1. Pb2SrF6 [P-3m1]: DFT (PBEsol) (remark: doubtful) unit cell volume (Z = 1) 150.4 Å³, volume per atom 16.71 Å³